Computed values

compound & space group & system & functional & result \\
\hline
tetragonal Pd$_{6}$GaTe & P4/mmm & - & r²SCAN & plasma energy 3.03 eV; v$_{F}$,rms 3.36 ×10⁵ m/s; ρ$_{0}$ × λ 19.5 ×10⁻¹⁶ Ω m²; smallest principal plasma frequency 2.37 eV; max. plasma freq. 3.31 eV; ρλ product along the best axis 16.3 ×10⁻¹⁶ Ω m² \\
orthorhombic KAgSe$_{2}$ & Imma & - & r2SCAN+rVV10 & magnetization M 0.00 Bohr magnetons per atom \\
triclinic HgGaBr$_{4}$ & P-1 & at p = 1.5 GPa & PET-MAD-S 1.6+D3(BJ) (machine-learned potential) & frequency of the lowest Γ-point optical mode (negative values denote imaginary frequencies) 25.68 1/cm \\
triclinic AlIn$_{2}$Se$_{3}$ & P1 & uniaxial strain ∥ [010]: +3.6%, transverse dimensions constant & r2SCAN+D3(BJ) & energy relative to the unstrained structure 8.236 meV per atom; uniaxial tensile stress (negative in compression) 2.596 GPa \\